Task: estimate the r2SCAN result for monoclinic La4PdC (space group C2/c, No. 15).
Answer: C-site Vzz -0.28 ×10²¹ V/m²